Simulation summary

Calculations on the orthorhombic PbCl2(001)/monoclinic Te2O5(100) heterojunction with r²SCAN+rVV10 with HSE06 band edges yield a valence offset (film less substrate) of 0.105 eV and a conduction offset (film less substrate) of 1.03 eV.

Calculations on P42/ncm AuI(001) on Imma SiB3(100) with r²SCAN+rVV10 with HSE06 band edges yield a valence offset (film less substrate) of 1.59 eV and a conduction offset (film less substrate) of 1.50 eV.

With r²SCAN+rVV10 with HSE06 band edges, we obtain for the cubic ErAuSn(110)/cubic GaP(110) heterojunction (remark: 4f levels left out) a valence offset (film less substrate) of 0.847 eV and a conduction offset (film less substrate) of -1.34 eV.

With r²SCAN+rVV10 with dielectric-dependent hybrid r²SCAN band edges, we obtain for the tetragonal AlGaAs2(112) [zincblende (110)]/tetragonal AlInP2(100) [zincblende (110)] heterojunction, fit 4 (remark: not checked against measurements) a valence offset (film less substrate) of 0.43 eV and a conduction offset (film less substrate) of -0.09 eV.